Simulation summary

formula  symmetry  functional  result
SrPt3Rh4O12  Im-3  r²SCAN  Sr 4d PDOS at E_F (states/eV/Sr atom) 0.040; Pt 5d PDOS at E_F (states/eV/Pt atom) 0.43; Rh 4d PDOS at E_F (states/eV/Rh atom) 0.41; O 2p PDOS at E_F (states/eV/O atom) 0.19
calcium manganese nickel arsenide Ca₂MnNi₄As₃  P-4m2  r²SCAN  Ca 3d PDOS at E_F (states/eV/Ca atom) 0.29; Mn 3d PDOS at E_F (states/eV/Mn atom) 0.31; Ni 3d PDOS at E_F (states/eV/Ni atom) 0.68; As 4s PDOS at E_F (states/eV/As atom) 0.031; As 4p PDOS at E_F (states/eV/As atom) 0.38
intermetallic Sr₃Zn₂Al₂  Pbcm  r²SCAN  Sr 4d PDOS at E_F (states/eV/Sr atom) 0.38; Zn 3d PDOS at E_F (states/eV/Zn atom) 0.006; Al 3p PDOS at E_F (states/eV/Al atom) 0.45
lanthanum cobalt germanide LaCo₂Ge₂  P4/nmm  r²SCAN  La 5d PDOS at E_F (states/eV/La atom) 0.69; La 4f PDOS at E_F (states/eV/La atom) 0.089; Co 3d PDOS at E_F (states/eV/Co atom) 0.92; Ge 4s PDOS at E_F (states/eV/Ge atom) 0.034; Ge 4p PDOS at E_F (states/eV/Ge atom) 0.36
strontium molybdenum manganese phosphide SrMoMnP₂  I-4m2  r²SCAN  Sr 4d PDOS at E_F (states/eV/Sr atom) 0.30; Mo 4d PDOS at E_F (states/eV/Mo atom) 1.08; Mn 3d PDOS at E_F (states/eV/Mn atom) 0.52; P 3p PDOS at E_F (states/eV/P atom) 0.16
intermetallic Ba₃Mg₇Zn₂  R-3m  r²SCAN  Ba 5d PDOS at E_F (states/eV/Ba atom) 1.31; Zn 3d PDOS at E_F (states/eV/Zn atom) 0.005
ordered SrPd₂Ga₁.₅Al₀.₅  P-4m2  r²SCAN  Sr 4d PDOS at E_F (states/eV/Sr atom) 0.45; Pd 4d PDOS at E_F (states/eV/Pd atom) 0.26; Ga 4s PDOS at E_F (states/eV/Ga atom) 0.078; Ga 4p PDOS at E_F (states/eV/Ga atom) 0.58; Al 3p PDOS at E_F (states/eV/Al atom) 0.66
intermetallic Ca₂Rh₄Ga₃Sn  P-4m2  r²SCAN  Ca 3d PDOS at E_F (states/eV/Ca atom) 0.27; Rh 4d PDOS at E_F (states/eV/Rh atom) 0.43; Ga 4s PDOS at E_F (states/eV/Ga atom) 0.061; Ga 4p PDOS at E_F (states/eV/Ga atom) 0.43; Sn 5s PDOS at E_F (states/eV/Sn atom) 0.063; Sn 5p PDOS at E_F (states/eV/Sn atom) 0.45
calcium ruthenium zinc nitride Ca₂RuZnN  P4/mmm  r²SCAN  Ca 3d PDOS at E_F (states/eV/Ca atom) 0.38; Ru 4d PDOS at E_F (states/eV/Ru atom) 0.61; Zn 3d PDOS at E_F (states/eV/Zn atom) 0.004; N 2p PDOS at E_F (states/eV/N atom) 0.20
platinum antimonide Pt₂Sb  Aea2  r²SCAN  Pt 5d PDOS at E_F (states/eV/Pt atom) 0.39; Sb 5s PDOS at E_F (states/eV/Sb atom) 0.079; Sb 5p PDOS at E_F (states/eV/Sb atom) 0.35
barium copper antimonide BaCu₂Sb₂  I4/mmm  r²SCAN  Ba 5d PDOS at E_F (states/eV/Ba atom) 0.28; Cu 3d PDOS at E_F (states/eV/Cu atom) 0.094; Sb 5s PDOS at E_F (states/eV/Sb atom) 0.053; Sb 5p PDOS at E_F (states/eV/Sb atom) 0.50
intermetallic HfMnAl  Imma  r²SCAN  Hf 5d PDOS at E_F (states/eV/Hf atom) 1.06; Mn 3d PDOS at E_F (states/eV/Mn atom) 0.57; Al 3p PDOS at E_F (states/eV/Al atom) 0.23